Calculated properties

formula & symmetry & theory & result \\
\hline
orthorhombic FeO$_3$Yb & - & MACE-MPA-0 (machine-learned potential) & conventional cell volume (20 atoms) 218.7 Å³; volume per atom 10.94 Å³ \\
In2GaAl3Sb6 & P3m1 & PET-OMat-S (machine-learned potential) & conventional cell volume 387.0 Å³; number of atoms in the cell 12; volume per atom 32.25 Å³ \\
NiCrO(AsO4) & C2/c & HSE06 & conventional cell volume (Z = 4) 365.8 Å³ \\
SrGa4 & I4/mmm & MACE-MPA-0 (machine-learned potential) & conventional cell volume (Z = 2) 218.1 Å³ \\
Au$_2$Sc & No. 227 & LDA & conventional cell volume 443.7 Å³; number of formula units Z 8 \\
AlCaMg & No. 63 & r²SCAN & conventional cell volume 583.9 Å³; number of formula units Z 8; volume per atom 24.33 Å³ \\
AgGaMgSe$_3$ & No. 8 & HSE06 & conventional cell volume (12 atoms) 307.6 Å³; volume per atom 25.63 Å³ \\
CsNiO$_2$ & No. 15 & r²SCAN & conventional cell volume (16 atoms) 352.2 Å³ \\
TaNbS & P4/nmm & r2SCAN+rVV10 & conventional cell volume (6 atoms) 101.3 Å³ \\
Al$_6$Ga$_2$Ru & No. 189 & AM05 & conventional cell volume 141.5 Å³; number of formula units Z 1 \\
BaN$_2$Ti & No. 122 & PBEsol & conventional cell volume 265.3 Å³; number of formula units Z 4 \\
As2Te2Se & Immm & LDA & conventional cell volume 253.4 Å³; number of formula units Z 2 \\
Al$_2$GeO$_2$ & No. 139 & BEEF-vdW & conventional cell volume (Z = 2) 139.2 Å³ \\
C$_4$HfSi$_2$Ta & No. 156 & PBEsol & conventional cell volume (8 atoms) 100.5 Å³; volume per atom 12.56 Å³ \\
alpha-quartz-type AsGaO$_4$ & No. 152 & PBE0 & conventional cell volume 257.2 Å³; number of formula units Z 3 \\
beta-LiO$_2$Rh & - & r²SCAN & conventional cell volume (64 atoms) 609.2 Å³ \\
YAgPd4Bi2 & P4/mmm & r²SCAN & conventional cell volume (Z = 1) 157.6 Å³; volume per atom 19.70 Å³ \\
Rb2LaAgI6 & P-3m1 & PET-MAD-S 1.6 (machine-learned potential) & conventional cell volume 438.8 Å³; number of atoms in the cell 10; volume per atom 43.88 Å³ \\
Ra2TiReO6 & Cmm2 & r2SCAN+U & conventional cell volume 541.2 Å³; number of formula units Z 4 \\
Cd5Se2Te3 & R-3m & PET-MAD-S 1.6 (machine-learned potential) & conventional cell volume (hexagonal axes) 781.5 Å³; number of formula units Z 3 \\
CuScSe$_2$ & No. 156 & r²SCAN & conventional cell volume 83.65 Å³; number of formula units Z 1 \\
Hf3Zr2S10 & C2/m & PBE+D3(BJ) & conventional cell volume 648.7 Å³; number of formula units Z 2; volume per atom 21.62 Å³ \\
GaNbO$_6$Sr$_2$ & No. 87 & SCAN & conventional cell volume (Z = 2) 244.9 Å³ \\
Al$_2$CdO$_4$ & No. 111 & PET-OMAD-S (machine-learned potential) & conventional cell volume (7 atoms) 91.85 Å³ \\
Co$_3$Sn$_4$ & No. 166 & LDA & conventional cell volume (hexagonal axes, Z = 3) 360.4 Å³ \\
Ga$_2$SrYZn$_2$ & No. 164 & LDA & conventional cell volume (Z = 1) 125.3 Å³ \\
Y4O4I3Br & Cm & SevenNet-0+D3(BJ) (machine-learned potential) & conventional cell volume 592.2 Å³; number of formula units Z 2; volume per atom 24.67 Å³ \\
Heusler MnNi$_2$Si & - & PBE & conventional cell volume 185.2 Å³; number of atoms in the cell 16 \\
Cr$_3$Li$_2$O$_8$W & No. 9 & r2SCAN+U & conventional cell volume (Z = 4) 562.2 Å³; volume per atom 10.04 Å³ \\
Bi$_3$Ga$_3$Zr$_{10}$ & No. 189 & r²SCAN & conventional cell volume (16 atoms) 352.5 Å³; volume per atom 22.03 Å³ \\
CGeSiSn & No. 160 & LDA & conventional cell volume (hexagonal axes) 202.4 Å³; number of atoms in the cell 12; volume per atom 16.87 Å³ \\
Ba$_2$O$_8$OsPa & No. 2 & r²SCAN & conventional cell volume (Z = 1) 223.8 Å³ \\